{"compound": "orthorhombic Ni6ZnAl5", "space_group": "Cmmm, no. 65", "method": "DFT (r2SCAN)", "volume [Å3/atom]": 11.7}
{"compound": "tetragonal Hf2TiAuN", "space_group": "P4/mmm, no. 123", "method": "DFT (r2SCAN)", "Bader volume averaged over Hf sites [Å³]": 13.9, "Bader volume averaged over Ti sites [Å³]": 11.2, "Bader volume averaged over Au sites [Å³]": 29.2, "Bader volume averaged over N sites [Å³]": 11.5}
{"compound": "Li2HgCl4", "space_group": "P-42m", "method": "r2SCAN+rVV10", "E_above_hull [meV per atom]": 55, "atomisation energy per atom [eV atom⁻¹]": 2.84, "volumetric mass density [g/cm^3]": 3.55, "formation energy with SOC [eV atom⁻¹]": -1.520}
{"compound": "orthorhombic Mg4In5Bi", "space_group": "Pmmm, no. 47", "method": "DFT (r2SCAN)", "Re ε_r at 633 nm wavelength": -36, "dielectric loss factor ε″ at 633 nm wavelength": 23}
{"compound": "monoclinic SbSeO", "space_group": "C2, no. 5", "system": "2D form, layer count 3", "method": "HSE06+D3(BJ)", "E_vac − E_CBM [eV]": 3.52}
{"compound": "trigonal Ba3CoSn2O9", "space_group": "P-3m1, no. 164", "method": "r2SCAN+U", "VB1–VB2 splitting in the spin channel of the VBM [eV]": 0.00}
{"compound": "cubic AlP(100)/tetragonal ZrO2(001) interface", "method": "r2SCAN+rVV10", "work per unit area to separate the interface into two free surfaces [J/m^2]": 1.45, "shortest distance across the interface [Å]": 1.69, "dipole-induced potential shift at the interface [eV]": 1.59}
{"compound": "orthorhombic WNiB", "space_group": "Pnma, no. 62", "method": "r2SCAN, with independent particles", "film k at 193 nm": 2.54, "film refractive index at 193 nm": 2.09, "thickness giving an optical density (OD) of 3 at a wavelength of 193 nm [nm]": 41}
{"compound": "rhombohedral ordered Zr0.5Ti0.5N", "space_group": "R-3m, no. 166", "method": "DFT (r2SCAN)", "superconducting transition temperature for μ* = 0.10 [K]": 16, "superconducting transition temperature for μ* = 0.16 [K]": 9.9}
{"compound": "wollastonite-2M (calcium metasilicate)", "method": "DFT (r2SCAN)", "calcium phonon band centre [1/cm]": 227, "silicon phonon band centre [1/cm]": 593, "oxygen phonon band centre [1/cm]": 490}
{"compound": "orthorhombic Ti3Zn5", "space_group": "Cmmm, no. 65", "method": "DFT (r2SCAN)", "d ln M/d ln V": 1.31, "bulk modulus [GPa]": 108}
{"compound": "cubic Mo(110)/orthorhombic AlGaN2(010) [wurtzite (10-10)] contact, lattice match 3", "method": "r2SCAN+rVV10 with HSE06 band edges", "remark": "this method failed a lab check: a barrier's change between two metals on one substrate", "n-type SBH [eV]": 1.94, "p-type SBH [eV]": 2.45}